r²SCAN+rVV10 predicts that BiInNb₆ (Pm3̄) has a cell volume V (Z = 1) of 150.5 Å³.
r2SCAN gives Zr4Ga5 (I4/mmm) a unit cell volume of 339.3 Å³ and a number of atoms in the cell of 18.
r²SCAN+rVV10 predicts that NaO₈SbW₂ (P1̄) has a unit cell volume (Z = 2) of 322.8 Å³.
r2SCAN predicts that BiNi₂Tm₅ (I4/mcm) has a volume of the unit cell (Z = 4) of 753.6 Å³.
PET-OMAD-S (machine-learned potential) gives C₄Hf₂NbTa (I4/mmm) a unit-cell volume of 369.4 Å³ and a number of formula units Z of 4.
OFR2 gives VW (Cmme) a unit cell volume of 115.8 Å³, a number of formula units Z of 4 and a volume per atom of 14.48 Å³.
r²SCAN+rVV10 predicts that La₂MnSe₅Sn (Cmc2₁) has a unit cell volume (36 atoms) of 934.2 Å³.
SevenNet-l3i5 (machine-learned potential) gives MoW3 (Immm) a conventional cell volume of 129.1 Å³ and a number of formula units Z of 2.